SrRh3O6 (P21/m) by GGA-PBEsol (remark: the magnetic order is undecided) => maximum local magnetic moment 0.10 Bohr magnetons, spontaneous magnetization 0.03 T, absolute value of the spin polarization at EF 8 %, E(lowest non-FM order) − E(FM) 2 meV per magnetic atom
CuCrTeO6 (P42nm) by r²SCAN+U => maximum local magnetic moment 2.28 Bohr magnetons, spontaneous magnetization 0.13 T, absolute value of the spin polarization at EF 100 %, E(lowest non-FM order) − E(FM) -84 meV per magnetic atom
TiCoGa (P-62m) by r²SCAN (remark: the magnetic order is undecided) => maximum local magnetic moment 0.93 Bohr magnetons, spontaneous magnetization 0.03 T, absolute value of the spin polarization at EF 12 %, E(lowest non-FM order) − E(FM) -15 meV per magnetic atom
Cs2Cu3SbF11 (Cm) by r²SCAN+U => maximum local magnetic moment 0.81 Bohr magnetons, spontaneous magnetization 0.00 T, E(lowest non-FM order) − E(FM) -21 meV per magnetic atom
CuHfSnO5 (P212121) by r²SCAN+rVV10 => maximum local magnetic moment 0.63 Bohr magnetons, spontaneous magnetization 0.00 T, E(lowest non-FM order) − E(FM) -38 meV per magnetic atom
Mn2Ga3 (P4/m) by r²SCAN => maximum local magnetic moment 3.42 Bohr magnetons, spontaneous magnetization 0.00 T, absolute value of the spin polarization at EF 0.00 %, E(lowest non-FM order) − E(FM) -84 meV per magnetic atom
YCuNiS4 (Cm) by r²SCAN+rVV10 => maximum local magnetic moment 1.26 Bohr magnetons, spontaneous magnetization 0.00 T, absolute value of the spin polarization at EF 97 %, E(lowest non-FM order) − E(FM) -22 meV per magnetic atom
MnV2O5 (Cmcm) by r²SCAN+U => maximum local magnetic moment 4.10 Bohr magnetons, spontaneous magnetization 0.00 T, E(lowest non-FM order) − E(FM) -7 meV per magnetic atom